Computed values

[vdW-DF3-opt2] Y2Co2RhGe [C2/m]: unit cell volume = 192.9 Å³, number of formula units Z = 2, volume per atom = 16.08 Å³
[PET-OMAD-S (machine-learned potential)] SnSiC2 [R3m]: unit cell volume (hexagonal axes) = 161.6 Å³, number of formula units Z = 3
[HSE06+D3(BJ)] PtNb2S4Se2 [C2/m]: unit cell volume = 336.6 Å³, number of formula units Z = 2
[r2SCAN+rVV10] FePdSb4 [P2/m]: unit cell volume (Z = 1) = 129.6 Å³, volume per atom = 21.60 Å³
[PBE+U] Li3CrF6 [P-4n2]: unit cell volume = 208.4 Å³, number of atoms in the cell = 20, volume per atom = 10.42 Å³
[DFT (r2SCAN)] Li3Mg3Cu2 [I-4m2]: unit cell volume = 274.4 Å³, number of atoms in the cell = 16, volume per atom = 17.15 Å³
[DFT-PBEsol] Bi4Se4ICl3 [Pm]: unit cell volume = 354.8 Å³, number of formula units Z = 1, volume per atom = 29.56 Å³
[r2SCAN+rVV10] smithsonite (ZnCO3) [R-3c]: unit cell volume (hexagonal axes, 30 atoms) = 276.9 Å³
[DFT (r2SCAN)] Hg8Cd3WTe8S4 [Cm]: unit cell volume = 1532 Å³, number of formula units Z = 2
[EAM (force field)] Mo2Cu [P-3m1]: unit cell volume = 192.4 Å³, number of formula units Z = 4
[DFT (r2SCAN)] Nd5Co7BH9 [P4/nmm]: unit cell volume = 569.4 Å³, number of atoms in the cell = 44, volume per atom = 12.94 Å³
[PET-OMat-S (machine-learned potential)] Ru5Al6 [Immm]: unit cell volume = 320.4 Å³, number of formula units Z = 2
[r2SCAN+rVV10] BPH4 [P2_12_12_1]: unit cell volume (Z = 4) = 254.4 Å³
[PET-MAD-S 1.6 (machine-learned potential)] In3PAsSb [Cm]: unit cell volume = 353.1 Å³, number of atoms in the cell = 12
[hybrid DFT (HSE06)] SnS2 [Pbcn]: unit cell volume (Z = 4) = 266.4 Å³
[DFT (r2SCAN)] Ga3Zr8Si5Te8 [P-4m2]: unit cell volume = 560.2 Å³, number of atoms in the cell = 24, volume per atom = 23.34 Å³
[r2SCAN+rVV10] CsRbGeOSeS [C2/m]: unit cell volume (24 atoms) = 737.5 Å³, volume per atom = 30.73 Å³
[DFT-PBEsol] GdAgO2 [R-3m]: unit cell volume (hexagonal axes) = 202.0 Å³, number of atoms in the cell = 12
[DFT (LDA)] KHF2 [I4/mcm]: unit cell volume = 194.2 Å³, number of formula units Z = 4
[DFT (r2SCAN)] HfZrO4 [P21/c]: unit cell volume = 316.8 Å³, number of atoms in the cell = 24, volume per atom = 13.20 Å³
[DFT-PBEsol] Sc4In3YN8 [Pm]: unit cell volume (16 atoms) = 193.8 Å³
[PET-OMat-S+D3(BJ) (machine-learned potential)] Sn2PtS6 [P-3m1]: unit cell volume = 186.0 Å³, number of atoms in the cell = 9, volume per atom = 20.67 Å³
[DFT (LDA)] MgSiPAs [R3m]: unit cell volume (hexagonal axes, 12 atoms) = 262.6 Å³, volume per atom = 21.88 Å³
[DFT (r2SCAN)] C15b ZrCu5: unit cell volume = 317.5 Å³, number of formula units Z = 4